With r2SCAN with HSE06 band edges, we obtain for a PtSi3 gate on Al2O3 (remark: a learned potential made the glass; doubtful) a p-SBH of 4.25 eV.
Calculations on a BePt gate on HfSiO4 with r2SCAN with HSE06 band edges (remark: a learned potential made the glass; doubtful) yield a p-SBH of 4.295 eV.
Calculations on a crystalline HfN gate on ZrO2, with 4.5 interfacial O atoms per nm² with r2SCAN with HSE06 band edges (remark: a learned potential made the glass; doubtful) yield a p-SBH of 4.172 eV.
With r2SCAN with hybrid band edges, we obtain for a film of Si0.9Al0.1N1.3 on GaN (remark: a learned potential made the glass) a valence band offset (barrier for holes from GaN into Si0.9Al0.1N1.3) of 0.0910 eV.
With r2SCAN with HSE06 band edges, we obtain for MoPb on amorphous Al2O3 (remark: a learned potential made the glass; doubtful) a p-SBH of 4.16 eV.
Calculations on Sn(110) deposited on Bi2In4S9(001) with r2SCAN+rVV10 with HSE06 band edges (remark: this method failed a lab check: a barrier's change between two metals on one substrate) yield a p-SBH of 1.64 eV.
With r2SCAN with HSE06 band edges, we obtain for crystalline Ta3ZrC4 on amorphous HfO2 with 4.5 O/nm² between them (remark: a learned potential made the glass; doubtful) a p-SBH of 4.047 eV.
With r2SCAN with hybrid band edges, we obtain for a film of AlLuO3 on GaN (remark: a learned potential made the glass) a valence band offset (barrier for holes from GaN into AlLuO3) of 1.33 eV.
Calculations on the Nb(110)/monolayer BiOI junction with r2SCAN+rVV10 with HSE06 band edges (remark: the sheet didn't stay whole; this method failed a lab check: a barrier's change between two contacts, against spectra) yield a p-SBH of 2.71 eV.
Calculations on crystalline Zr3MoN4 on amorphous Al2O3 with 4.5 O/nm² between them with r2SCAN with HSE06 band edges (remark: a learned potential made the glass; doubtful) yield a p-SBH of 3.607 eV.
With r2SCAN with HSE06 band edges, we obtain for a largely disordered Mg gate on ZrO2, with 2 interfacial O atoms per nm² (remark: a learned potential made the glass; doubtful) a p-SBH of 4.42 eV.
Calculations on amorphous P0.7Mg0.3O2.05 on GaN with r2SCAN with hybrid band edges (remark: a learned potential made the glass) yield a valence band offset (barrier for holes from GaN into P0.7Mg0.3O2.05) of 2.16 eV.
Calculations on a Ta gate on HfSiO4 with r2SCAN with HSE06 band edges (remark: a learned potential made the glass; doubtful) yield a p-SBH of 4.681 eV.
With r2SCAN with HSE06 band edges, we obtain for Bi3Ir on amorphous ZrO2 (remark: a learned potential made the glass; doubtful) a p-SBH of 3.59 eV.
Calculations on a crystalline Ta3HfN4 gate on Al2O3, with 7 interfacial O atoms per nm² with r2SCAN with HSE06 band edges (remark: a learned potential made the glass; doubtful) yield a p-SBH of 3.277 eV.
With r2SCAN+rVV10 with HSE06 band edges, we obtain for TaN(10-10) (P-62m) deposited on AlAs(110) (remark: this method failed a lab check: a barrier's change between two metals on one substrate) a p-SBH of 1.11 eV.
Calculations on a film of B2Ca2O5 on 4H-SiC with r2SCAN with hybrid band edges (remark: a learned potential made the glass) yield a valence band offset (barrier for holes from 4H-SiC into B2Ca2O5) of 3.143 eV.
With r2SCAN with HSE06 band edges, we obtain for a Ni3Ti gate on HfO2 (remark: a learned potential made the glass; doubtful) a p-SBH of 3.781 eV.
Calculations on a crystalline Cu3Pt gate on HfO2, with 2 interfacial O atoms per nm² with r2SCAN with HSE06 band edges (remark: a learned potential made the glass; doubtful) yield a p-SBH of 2.659 eV.
With r2SCAN with HSE06 band edges, we obtain for AlSc on amorphous Al2O3 (remark: a learned potential made the glass; doubtful) a p-SBH of 4.84 eV.
With r2SCAN with HSE06 band edges, we obtain for crystalline NiTc on amorphous HfO2 with 4.5 O/nm² between them (remark: a learned potential made the glass; doubtful) a p-SBH of 3.197 eV.
Calculations on a crystalline ScTaN2 gate on ZrO2 with r2SCAN with HSE06 band edges (remark: a learned potential made the glass; doubtful) yield a p-SBH of 4.381 eV.
Calculations on a film of Si0.9Al0.1O1.19N0.51 on GaN with r2SCAN with hybrid band edges (remark: a learned potential made the glass) yield a valence band offset (barrier for holes from GaN into Si0.9Al0.1O1.19N0.51) of 0.939 eV.
With r2SCAN with HSE06 band edges, we obtain for a crystalline MoRu gate on ZrO2, with 2 interfacial O atoms per nm² (remark: a learned potential made the glass; doubtful) a p-SBH of 3.633 eV.